Tl in place of Ge or Si at the interface of Si0.5Ge0.5 on Si(111), 1.95×10¹⁴ per cm²
functional: HSE06
remark: the alloy is an ordered stand-in
interface segregation energy E_seg with respect to bulk Si: -0.25 eV
dopant energy at the interface relative to that in bulk Si₀.₅Ge₀.₅: 0.02 eV
E(impurity in Si₀.₅Ge₀.₅) − E(impurity in Si): -0.27 eV

Sb substituting for Si at the MoSi₂(110)/Si(111) interface, areal density 1.95 × 10¹⁴ cm⁻²
functional: r2SCAN
remark: the contact is strongly strained; an idealized interface; this method failed its lab check
interface segregation energy E_seg with respect to bulk Si: -0.88 eV
dopant energy at the interface relative to that in bulk MoSi₂: -2.47 eV
E(impurity in MoSi₂) − E(impurity in Si): 1.59 eV

In substituting for Si at the Ti₅Si₃(10-11)/Si(001) interface, areal density 1.69 × 10¹⁴ cm⁻²
functional: HSE06
remark: another sort of site lies lower; the contact is strongly strained; an idealized interface; the same calculation in r2SCAN failed its lab check
interface segregation energy E_seg with respect to bulk Si: -1.54 eV
dopant energy at the interface relative to that in bulk Ti₅Si₃: -2.56 eV
E(impurity in Ti₅Si₃) − E(impurity in Si): 1.02 eV

Bi substituting for Si at the TiSi(101)/Si(001) interface, areal density 1.69 × 10¹⁴ cm⁻²
functional: r2SCAN
remark: a nearly equal site gives another shift; an idealized interface; this method failed its lab check
interface segregation energy E_seg with respect to bulk Si: -0.78 eV
dopant energy at the interface relative to that in bulk TiSi: -2.11 eV
E(impurity in TiSi) − E(impurity in Si): 1.33 eV
n-SBH shift relative to the undoped interface: -0.31 eV

Si impurity on the Ga site at the Au(001)/GaAs(001) interface, areal density 0.78 × 10¹⁴ cm⁻²
functional: r2SCAN
remark: the reference site may not be converged; an idealized interface; this method failed its lab check on Si and Ge
dopant energy at the interface relative to that in bulk GaAs: -0.87 eV

germanium replacing silicon at the interface between type-B CoSi₂(111) and Si(111), areal density 0.65 × 10¹⁴ cm⁻²
functional: r2SCAN
remark: the contact is strongly strained; an idealized interface; this method failed its lab check
interface segregation energy E_seg with respect to bulk Si: -0.05 eV
dopant energy at the interface relative to that in bulk CoSi₂: -0.69 eV

As substituting for Si at the PdSi(001)/Si(111) interface, areal density 1.3 × 10¹⁴ cm⁻²
functional: r2SCAN
remark: the reference site may not be converged; an idealized interface; this method failed its lab check
interface segregation energy E_seg with respect to bulk Si: -0.62 eV
dopant energy at the interface relative to that in bulk PdSi: -0.76 eV
E(impurity in PdSi) − E(impurity in Si): 0.14 eV

Sc incorporated on Al or In sites at the In₀.₅Al₀.₅As/InP(001) heterojunction interface, areal density 1.43 × 10¹⁴ cm⁻²
functional: HSE06
dopant energy at the interface relative to that in bulk InP: -0.01 eV
dopant energy at the interface relative to that in bulk In₀.₅Al₀.₅As: -0.21 eV
solute energy within In₀.₅Al₀.₅As referenced to that within InP: 0.20 eV
change in the band discontinuities ΔEv and ΔEc (In₀.₅Al₀.₅As minus InP): 0.00 eV

Be in place of Al, Ga or In at the interface of In0.5Al0.5P on In0.5Ga0.5P(001), 1.55×10¹⁴ per cm²
functional: r2SCAN
dopant energy at the interface relative to that in bulk In₀.₅Ga₀.₅P: 0.03 eV
dopant energy at the interface relative to that in bulk In₀.₅Al₀.₅P: -0.19 eV
solute energy within In₀.₅Al₀.₅P referenced to that within In₀.₅Ga₀.₅P: 0.22 eV

Sb substituting for As at the In₀.₅Al₀.₅As/In₀.₅Ga₀.₅As(001) heterointerface, areal density 1.44 × 10¹⁴ cm⁻²
functional: HSE06
dopant energy at the interface relative to that in bulk In₀.₅Ga₀.₅As: 0.00 eV
dopant energy at the interface relative to that in bulk In₀.₅Al₀.₅As: -0.12 eV
solute energy within In₀.₅Al₀.₅As referenced to that within In₀.₅Ga₀.₅As: 0.12 eV
change in the band discontinuities ΔEv and ΔEc (In₀.₅Al₀.₅As minus In₀.₅Ga₀.₅As): 0.00 eV

silicon impurity on the gallium site at the Al(001)/GaAs(001) interface, arsenic-terminated, areal density 1.56 × 10¹⁴ cm⁻²
functional: HSE06
remark: the reference site may not be converged; an idealized interface; the same calculation in r2SCAN failed its lab check on Si and Ge
dopant energy at the interface relative to that in bulk GaAs: -0.81 eV